DFT results

Q: What does r²SCAN give for Ba2LaTaO6 in Fm-3m?
A: The total spin moment per formula unit is 0.00 μB.

Q: What does r²SCAN give for KNa4(CN2)2(N3) in C2/m?
A: The total spin moment per formula unit is 0.00 μB.

Task: estimate the HSE06 result for MgMo2O6 in P2_1/c.
Answer: total spin moment per formula unit 0.00 μB

Task: estimate the r²SCAN+U+rVV10 result for CoTc2O8 in P-3m1.
Answer: total spin moment per formula unit 3.00 μB

Task: estimate the r²SCAN+U result for CaLa2Fe3O9 in Pnma.
Answer: total spin moment per formula unit 0.00 μB

Q: What does r²SCAN+U+rVV10 give for TlFe2PdCl8 in C2/m?
A: The total spin moment per formula unit is 0.00 μB.

Task: estimate the r²SCAN+U result for Ra2BiFeO6 in Fm-3m.
Answer: total spin moment per formula unit 0.00 μB

Q: What does r²SCAN+rVV10 give for ScZrTi in P-6m2 (remark: the magnetic order is undecided)?
A: The total spin moment per formula unit is 0.00 μB.

Q: What does r²SCAN+SOC give for Ba2SrIrO6 in Fm-3m (remark: other calculations of this phase find no net moment)?
A: The total spin moment per formula unit is 2.83 μB.

Task: estimate the r²SCAN result for Zr4Rh7Ge6 in Im-3m.
Answer: total spin moment per formula unit 0.00 μB

Task: estimate the r²SCAN+rVV10 result for Th2PtGe2As in Imm2.
Answer: total spin moment per formula unit 0.00 μB

Q: What does r²SCAN+rVV10 give for LiSn2Te3 in P-3m1?
A: The total spin moment per formula unit is 0.00 μB.

Task: estimate the HSE06 result for Sb2(SeO3)2(SeO4) in C2/c.
Answer: total spin moment per formula unit 0.00 μB

Task: estimate the rev-vdW-DF2 result for FeCuSi in P6_3/mmc (remark: not the ground state).
Answer: total spin moment per formula unit 1.23 μB

Task: estimate the r²SCAN+rVV10 result for ZrTi2S6 in P2_1/m.
Answer: total spin moment per formula unit 0.00 μB

Task: estimate the r²SCAN result for Zn4O3Te in I-42m.
Answer: total spin moment per formula unit 0.00 μB

Task: estimate the rev-vdW-DF2 result for MnFeNi5Ga in Amm2 (remark: another spin order may be lower).
Answer: total spin moment per formula unit 7.06 μB

Task: estimate the r²SCAN+rVV10 result for yttrium oxyhydroxide (YO(OH)) in P2_1/m.
Answer: total spin moment per formula unit 0.00 μB

Q: What does HSE06 give for magnesium antimonate (MgSb2O6) in P-31m?
A: The total spin moment per formula unit is 0.00 μB.

Q: What does r²SCAN give for WCr3B2 in Fmm2?
A: The total spin moment per formula unit is 0.00 μB.

Task: estimate the r²SCAN result for Y4SiN4 in Cmcm (remark: the magnetic order is undecided).
Answer: total spin moment per formula unit 0.30 μB

Task: estimate the r²SCAN+U+rVV10 result for molybdenum triiodide (MoI3) in P6_3/mcm.
Answer: total spin moment per formula unit 0.00 μB

Q: What does PBE give for Pd3Sn7Sb2 in P3m1?
A: The total spin moment per formula unit is 0.00 μB.

Task: estimate the r²SCAN+U result for Mg2FeTaO6 in P2_1/m.
Answer: total spin moment per formula unit 0.00 μB